compound; space group; case; method; remark; result
tetragonal Ag₂CdGeS₄; No. 121; -; DFT (r2SCAN); -; static dielectric constant ε0 9.6
monoclinic VTiTaC₃; No. 5; -; DFT (r2SCAN); -; average DOS within approximately ±0.4 eV of the Fermi level 0.386 states/eV per atom
Mg6InSn5; Immm; -; DFT (r2SCAN); -; "zz component of the In electric-field-gradient tensor in its principal axis system -5.18 ×10²¹ V/m²; electric field gradient asymmetry η at the indium nucleus 0.03; unsigned quadrupole coupling constant (QCC) of In 96.7 MHz; highest nuclear quadrupole resonance frequency of indium 16.1 MHz"
orthorhombic SrMgAu₁₀; No. 47; -; DFT (r2SCAN); -; "C_abs/V of a small sphere in water (400–700 nm) 28 μm²/μm³; C_abs/V of a small sphere in water (700–1350 nm) 5.4 μm²/μm³"
La10Si8N3; P-62m; -; DFT (r2SCAN); metallic, and in good metals electrons carry most of the heat; "bulk modulus divided by modulus of rigidity 1.53; longitudinal wave velocity 4.89 km s⁻¹; S-wave velocity VS 2.89 km s⁻¹; average sound speed v_avg 3.20 km s⁻¹; characteristic Debye temperature Θ 330 K; minimum phonon thermal conductivity 0.71 W/m·K"
Sc₀.₅Sr₀.₅Ge; No. 63; random-alloy phase; DFT (r2SCAN); -; "mixing enthalpy 146.4 meV per atom; enthalpic interaction parameter 1.171 eV per shared site; density 4.87 g/cm³; volume expansion relative to Vegard's rule 0.4 %"
tetragonal MnCu₅As; No. 123; -; DFT (PBEsol); -; net magnetization 0.57 μ_B/atom
HfZr2Au4Sn4; I-42m; -; DFT (r2SCAN); -; "energy above the convex hull 0.0 meV per atom; crystal binding energy relative to isolated atoms 4.53 eV per atom; density 10.12 g/cm³; formation enthalpy with spin-orbit coupling -0.525 eV per atom"